DFT results

NaCrF3 (space group C2/c); DFT (r2SCAN); unit cell volume: 261.6 Å³; number of formula units Z: 4